DFT-r2SCAN gives ZrAuAg4 in P6/mmm (on the lattice of ZrAuZn4) a density of states within about 0.2 eV of the Fermi energy of 0.466 states/eV per atom.

TASK gives monoclinic niobium ditelluride a density of states within about 0.2 eV of the Fermi energy of 0.389 states/eV per atom.

DFT-r2SCAN gives Ti3HfNb2GeSi2 in Amm2 a density of states within about 0.2 eV of the Fermi energy of 0.369 states/eV per atom.

DFT-r2SCAN predicts that YScSb2 in No. 166 has a density of states within about 0.2 eV of the Fermi energy of 0.133 states/eV per atom, a polycrystalline shear modulus in the Voigt-Reuss-Hill approximation of 40.18 GPa, a Hill Young's modulus E_H of 100.3 GPa, a single-crystal elastic constant C11 of 117.3 GPa, a single-crystal elastic constant C12 of 35.27 GPa and a single-crystal elastic constant C13 of 47.10 GPa.

DFT-PBEsol predicts that SiGe in No. 146 has a density of states within about 0.2 eV of the Fermi energy of 0.201 states/eV per atom.

mBEEF predicts that La4RuZn in Cmmm has a density of states within about 0.2 eV of the Fermi energy of 1.403 states/eV per atom.

DFT-r2SCAN predicts that ZrTaNb2N4 in No. 25 has a density of states within about 0.2 eV of the Fermi energy of 0.347 states/eV per atom.

DFT-PBEsol gives BaPt2In2 in No. 139 (at 3 GPa) a density of states within about 0.2 eV of the Fermi energy of 0.566 states/eV per atom.

DFT-HSE06 gives a (10-11) slab of MgCu6Zn6 in No. 191 (3.8 Å film) a density of states within about 0.2 eV of the Fermi energy of 0.276 states/eV per atom.

r2SCAN+D3(BJ) gives ScPdAuAg in No. 119 a density of states within about 0.2 eV of the Fermi energy of 0.379 states/eV per atom and a ⟨v_F⟩ of 5.281 10⁵ m/s.

DFT-HSE06 gives CaScSb2 in I4/mmm (+1.2% biaxial strain in the (001) plane) a density of states within about 0.2 eV of the Fermi energy of 0.569 states/eV per atom, a strain energy per atom of 2.260 meV per atom and a ⟨σ_∥⟩ (tension positive) of 1.062 GPa.

DFT-r2SCAN predicts that Hf3PtAl3Si2 in No. 189 has a density of states within about 0.2 eV of the Fermi energy of 0.691 states/eV per atom.

LDA+SOC gives Hf2RuNi in No. 123 (on the lattice of Hf2RuRh) a density of states within about 0.2 eV of the Fermi energy of 0.735 states/eV per atom and a ⟨v_F⟩ of 3.752 10⁵ m/s.

r2SCAN+rVV10 predicts that Ta3Mn in No. 65 (on the lattice of W3Mn) has a density of states within about 0.2 eV of the Fermi energy of 0.762 states/eV per atom and a ⟨v_F⟩ of 4.796 10⁵ m/s.

DFT-r2SCAN gives HfZr3P2 in I4mm (on the lattice of HfTi3P2) a density of states within about 0.2 eV of the Fermi energy of 0.430 states/eV per atom, a free-carrier plasma energy averaged over all directions of 4.947 eV, a bare in-plane plasma frequency ω_p,ab of 5.293 eV, a ħω_p,c of 4.170 eV, a direction-averaged ρλ of 12.42 10⁻¹⁶ Ω m² and a bulk resistivity × MFP, basal plane of 11.60 10⁻¹⁶ Ω m².

vdW-DF3-opt1 predicts that TaTiMn in No. 74 has a density of states within about 0.2 eV of the Fermi energy of 0.755 states/eV per atom.

DFT (LDA) predicts that Ir4NiCu in No. 156 has a density of states within about 0.2 eV of the Fermi energy of 1.282 states/eV per atom.

DFT-PBEsol gives Y4IrO3 in Cmmm a density of states within about 0.2 eV of the Fermi energy of 0.542 states/eV per atom.

DFT-PBEsol gives NbNi3 in No. 59 a density of states within about 0.2 eV of the Fermi energy of 0.654 states/eV per atom.

DFT-r2SCAN gives rock-salt mercury selenide (at 6 GPa) a density of states within about 0.2 eV of the Fermi energy of 0.462 states/eV per atom and a ⟨v_F⟩ of 6.793 10⁵ m/s.

DFT-r2SCAN predicts that Ag2CuSbTe4 in No. 121 (-1% uniaxial strain along [100]) has a density of states within about 0.2 eV of the Fermi energy of 0.355 states/eV per atom, a strain energy per atom of 0.231 meV per atom and a uniaxial normal stress (compression negative) of -0.231 GPa.

DFT-r2SCAN predicts that Al3Mo2Cu in No. 123 (-1% biaxial strain in the (001) plane) has a density of states within about 0.2 eV of the Fermi energy of 0.495 states/eV per atom, a strain energy per atom of 2.197 meV per atom and a ⟨σ_∥⟩ (tension positive) of -2.563 GPa.

DFT-HSE06 gives Nb3Au2 in No. 139 a density of states within about 0.2 eV of the Fermi energy of 0.512 states/eV per atom.

vdW-DF3-opt2 predicts that RbMgInTe2 in No. 67 has a density of states within about 0.2 eV of the Fermi energy of 0.219 states/eV per atom.

vdW-DF3-opt1 predicts that a (1 0 0) slab of Nb5Au in No. 65 (9.2 Å film) has a density of states within about 0.2 eV of the Fermi energy of 1.177 states/eV per atom.

DFT-PBEsol predicts that beta-magnesium silver antimonide (+1.5% biaxial strain in the (100) plane) has a density of states within about 0.2 eV of the Fermi energy of 0.147 states/eV per atom, a strain energy per atom of 2.911 meV per atom and a ⟨σ_∥⟩ (tension positive) of 1.474 GPa.

r2SCAN+D3(BJ)-ATM predicts that WC-type molybdenum phosphide (+2.25% shear strain between [11-20] and [1-100]) has a density of states within about 0.2 eV of the Fermi energy of 0.370 states/eV per atom, a ⟨v_F⟩ of 6.419 10⁵ m/s, a free-carrier plasma energy averaged over all directions of 5.535 eV, a direction-averaged ρλ of 11.39 10⁻¹⁶ Ω m², a strain energy per atom of 2.748 meV per atom and a shear component of the stress tensor of 2.718 GPa.

DFT-r2SCAN predicts that a (1 1 0) slab of Rh5Ni in No. 123 (7.5 Å film) has a density of states within about 0.2 eV of the Fermi energy of 2.028 states/eV per atom.

DFT-HSE06 gives a (1 0 0) slab of ZrAu3 in No. 59 (4.8 Å film) (remark: doubtful) a density of states within about 0.2 eV of the Fermi energy of 0.539 states/eV per atom.

DFT (LDA) predicts that ScZrCoZn in No. 99 (+3% shear strain between [001] and [100]) has a density of states within about 0.2 eV of the Fermi energy of 0.989 states/eV per atom, a ⟨v_F⟩ of 2.552 10⁵ m/s and a max. atomic spin moment m_s of 0.000 μ_B.

DFT-HSE06 gives TiW2NiSi4 in No. 6 a density of states within about 0.2 eV of the Fermi energy of 0.495 states/eV per atom.

DFT (LDA) predicts that CaCu4Zn4 in No. 87 has a density of states within about 0.2 eV of the Fermi energy of 0.368 states/eV per atom.